{"compound": "Pt2SeS3", "space_group": "C2/m", "system": "electrons", "method": "HSE06 + SOC", "thermopower at 900 K for a doping level of 1e+18 cm⁻³ [uV/K]": -719, "thermopower at 900 K for a doping level of 1e+19 cm⁻³ [uV/K]": -523, "thermopower at 900 K for a doping level of 1e+20 cm⁻³ [uV/K]": -327, "thermopower at 900 K for a doping level of 1e+21 cm⁻³ [uV/K]": -144}
{"compound": "CaHfSiO5", "space_group": "C2/c", "system": "electrons", "method": "r2SCAN + SOC", "thermopower at 900 K for a doping level of 1e+18 cm⁻³ [uV/K]": -667, "thermopower at 900 K for a doping level of 1e+19 cm⁻³ [uV/K]": -469, "thermopower at 900 K for a doping level of 1e+20 cm⁻³ [uV/K]": -278, "thermopower at 900 K for a doping level of 1e+21 cm⁻³ [uV/K]": -121}
{"compound": "Cs2NaErF6 double perovskite", "system": "CB electrons", "method": "DFT-HSE06", "thermopower at 900 K for a doping level of 1e+18 cm⁻³ [uV/K]": -534, "thermopower at 900 K for a doping level of 1e+19 cm⁻³ [uV/K]": -337, "thermopower at 900 K for a doping level of 1e+20 cm⁻³ [uV/K]": -155}
{"compound": "In2Si2O7", "space_group": "Fd-3m", "system": "holes", "method": "r2SCAN + SOC", "thermopower at 900 K for a doping level of 1e+18 cm⁻³ [uV/K]": 851, "thermopower at 900 K for a doping level of 1e+19 cm⁻³ [uV/K]": 653, "thermopower at 900 K for a doping level of 1e+20 cm⁻³ [uV/K]": 454, "thermopower at 900 K for a doping level of 1e+21 cm⁻³ [uV/K]": 254}
{"compound": "RbBa4Sb3O", "space_group": "I4/mcm", "system": "holes", "method": "r2SCAN + SOC", "remark": "The undoped crystal's own electrons and holes change the coefficient by 10 μV/K or more up to 10¹⁸ per cm³ at 900 K, and the second set's often at heavier doping and lower temperature too. Those values hang on the gap, and on giving electrons and holes the same relaxation time. r2SCAN usually makes a gap too narrow. HSE06 gives these bands a gap of 1.51 eV", "thermopower at 900 K for a doping level of 1e+18 cm⁻³ [uV/K]": 328, "thermopower at 900 K for a doping level of 1e+19 cm⁻³ [uV/K]": 504, "thermopower at 900 K for a doping level of 1e+20 cm⁻³ [uV/K]": 313, "thermopower at 900 K for a doping level of 1e+21 cm⁻³ [uV/K]": 118}
{"compound": "Sr3GaP3", "space_group": "Cmce", "system": "electrons", "method": "HSE06 + SOC", "thermopower at 900 K for a doping level of 1e+18 cm⁻³ [uV/K]": -571, "thermopower at 900 K for a doping level of 1e+19 cm⁻³ [uV/K]": -375, "thermopower at 900 K for a doping level of 1e+20 cm⁻³ [uV/K]": -195, "thermopower at 900 K for a doping level of 1e+21 cm⁻³ [uV/K]": -74}
{"compound": "Sr4Al6MoO16", "space_group": "I-4m2", "system": "holes", "method": "HSE06 + SOC", "thermopower at 900 K for a doping level of 1e+18 cm⁻³ [uV/K]": 708, "thermopower at 900 K for a doping level of 1e+19 cm⁻³ [uV/K]": 510, "thermopower at 900 K for a doping level of 1e+20 cm⁻³ [uV/K]": 313, "thermopower at 900 K for a doping level of 1e+21 cm⁻³ [uV/K]": 127}
{"compound": "KScF4", "space_group": "C2/m", "system": "electrons", "method": "r2SCAN + SOC", "thermopower at 900 K for a doping level of 1e+18 cm⁻³ [uV/K]": -735, "thermopower at 900 K for a doping level of 1e+19 cm⁻³ [uV/K]": -536, "thermopower at 900 K for a doping level of 1e+20 cm⁻³ [uV/K]": -338, "thermopower at 900 K for a doping level of 1e+21 cm⁻³ [uV/K]": -142}